With DFT-r2SCAN, we obtain for Au5 Bi4 Cu1 (I4, No. 79) a calculated band-gap energy (incl. SOC) of 0.00 eV.

With r2SCAN's bands with HSE06's correction to the gap (with spin-orbit coupling), we obtain for TlSbO3 (R-3) (temperature: 300, carriers: holes, doping: 19) a calculated band-gap energy (incl. SOC) of 3.16 eV.

With DFT-r2SCAN, we obtain for Rh1 Sn2 Y3 (Pnma, No. 62) a calculated band-gap energy (incl. SOC) of 0.00 eV.

With DFT-HSE06, we obtain for CaZrPt2As2 (P63/mmc) a calculated band-gap energy (incl. SOC) of 0.00 eV.

Calculations on Ba2 S5 Sb1 Zn1 (Cmc21, No. 36) with DFT-HSE06 yield a calculated band-gap energy (incl. SOC) of 0.00 eV.

With r2SCANh, we obtain for Cu1 Li11 Nb4 O48 Te8 Zr4 (P1, No. 1) a calculated band-gap energy (incl. SOC) of 1.53 eV and an energy above the convex hull of competing phases of 18 meV per atom.

Calculations on HfIrCuIn (F-43m) with DFT-r2SCAN yield a calculated band-gap energy (incl. SOC) of 0.00 eV.

Calculations on Ir1 Mg1 Ru1 Sb1 (F-43m, No. 216) with DFT-HSE06 yield a calculated band-gap energy (incl. SOC) of 0.00 eV.

Calculations on Bi1 O5 Y2 (P21/c, No. 14) with DFT-HSE06 yield a calculated band-gap energy (incl. SOC) of 0.00 eV.

Calculations on Ir4PdAl5 (P4/mmm) with DFT-r2SCAN yield a calculated band-gap energy (incl. SOC) of 0.00 eV.

Calculations on bismuth arsenide (R3m, No. 160) with r2SCAN+rVV10 yield a calculated band-gap energy (incl. SOC) of 0.00 eV.

With DFT-r2SCAN, we obtain for Au8 Mg2 Sn1 (Immm, No. 71) a calculated band-gap energy (incl. SOC) of 0.00 eV.

Calculations on Mo6 Sn1 Te6 (C2/m, No. 12) with DFT-HSE06 yield a calculated band-gap energy (incl. SOC) of 0.00 eV.

Calculations on In2 Sb1 Te1 (P4/mmm, No. 123) with r2SCAN+rVV10 yield a calculated band-gap energy (incl. SOC) of 0.00 eV.

With DFT-HSE06, we obtain for Ba1 Li1 Te2 (P4/nmm, No. 129) a calculated band-gap energy (incl. SOC) of 0.00 eV.

Calculations on Au5 Ni1 (Cmmm, No. 65) with DFT-r2SCAN yield a calculated band-gap energy (incl. SOC) of 0.00 eV.